Computed values

Formula & Space group & Case & Method & Remark & Result \\
\hline
triclinic RbC2N7O6 & P-1, triclinic & - & r2SCAN & - & bulk modulus B 11 GPa \\
orthorhombic Tl2GeO3 & Cmc2_1, orthorhombic & - & r2SCAN+rVV10 & - & one-dimensional rms displacement of Tl atoms at 0 K 0.041 Å; one-dimensional rms displacement of Ge atoms at 0 K 0.039 Å; one-dimensional rms displacement of O atoms at 0 K 0.066 Å \\
tetragonal Ti5Pd & P4/mmm, tetragonal & - & HSE06 & - & elastic stiffness constant C33 190.6 GPa; elastic stiffness constant C44 84.48 GPa; Hill-averaged Poisson ratio 0.287; polycrystalline longitudinal sound velocity 6.237 km/s; transverse acoustic velocity v_T in polycrystalline form 3.407 km/s; Debye temperature Θ_D from the average sound velocity 442.9 K \\
tetragonal YGa5Al & P4/mmm, tetragonal & - & r2SCAN & - & interband imaginary permittivity ε″ at 3 eV 13; interband imaginary permittivity ε″ at 5 eV 6.4 \\
cubic Ti3Au & Pm-3n, cubic & on the lattice of Zr3Au & r2SCAN & - & density of states within about 0.2 eV of the Fermi energy 1.293 states/eV per atom \\
Cs3RbCu2P2 & Pm & -3.6% biaxial strain in the (100) plane & PBEsol & - & lowest zone-center optical phonon frequency (negative if imaginary) 42.64 cm⁻¹ \\
trigonal Nb2Fe & P-3m1, trigonal & at 2.5 GPa & PBEsol & - & lowest zone-center optical phonon frequency (negative if imaginary) 175.0 cm⁻¹ \\
trigonal Pu3SeBr7 & P3m1, trigonal & - & r2SCAN+rVV10 & - & saturation magnetisation μ_0M_s 0.45 T \\
orthorhombic KTlBaZn2Si2Te8 & P222, orthorhombic & - & HSE06 & - & net magnetic moment μ 0.00 Bohr magnetons per atom \\
monoclinic BiGeF7 & P2_1, monoclinic & - & HSE06 & - & calculated band gap E_g 6.23 eV \\
ZnCd2HgS4 & P-42m & - & HLE17 & - & electron effective mass 0.19 mₑ \\
hexagonal ScSb (scandium antimonide) & P6_3/mmc, hexagonal & at 1 GPa & PBEsol & - & calculated band gap E_g 0.00 eV \\
Ag2InGa6 & C2/m & - & r2SCAN & - & 4s-projected electron count per Ga site in the occupied bands 1.2; band center ε_4s − E_F of occupied Ga states -6.04 eV; 4p-projected electron count per Ga site in the occupied bands 2.0; band center ε_4p − E_F of occupied Ga states -3.69 eV \\
Cu3Au-type Pt3Sn & - & - & rev-vdW-DF2 & - & lowest zone-center optical phonon frequency (negative if imaginary) 82.21 cm⁻¹ \\
orthorhombic Y3Au4Al4 & Immm, orthorhombic & - & r2SCAN & - & V/N 20.5 A^3/atom \\
monoclinic YNb2O6 & C2/m, monoclinic & - & PBEsol & without LO-TO splitting & maximum zone-center phonon frequency (no LO-TO splitting) 774 cm⁻¹ \\